Simulation summary

Q: What does PBEsol+DMFT give for IrCoNi$_2$Al$_4$ [Pmmm]?
A: The electronic heat capacity coefficient γ is 16.136 mJ/(mol K²).

Task: estimate the PBEsol+DMFT result for Zr$_6$Mn$_2$FeRh$_3$ [Cmmm].
Answer: electronic heat capacity coefficient γ 30.56 mJ/(mol K²)

Task: estimate the PBEsol+DMFT result for NbMnRuGa [F$\bar{4}$3m].
Answer: electronic heat capacity coefficient γ 24.952 mJ/(mol K²)

Task: estimate the PBEsol+DMFT result for V$_2$TaWGe$_8$ [P$\bar{1}$].
Answer: electronic heat capacity coefficient γ 10.63 mJ/(mol K²)

Task: estimate the PBEsol+DMFT result for CaLaPdGa [F$\bar{4}$3m].
Answer: electronic heat capacity coefficient γ 7.492 mJ/(mol K²)

Task: estimate the PBEsol+DMFT result for Fe$_8$SbAs$_2$P [Imm2].
Answer: electronic heat capacity coefficient γ 226.1 mJ/(mol K²)

Task: estimate the PBEsol+DMFT result for the (100) surface of Y2IrNiAl [Imm2] (4.1 Å film).
Answer: electronic heat capacity coefficient γ 8.245 mJ/(mol K²)

Task: estimate the PBEsol+DMFT result for Co$_3$Cu$_5$ [P4/mmm].
Answer: electronic heat capacity coefficient γ 91.36 mJ/(mol K²)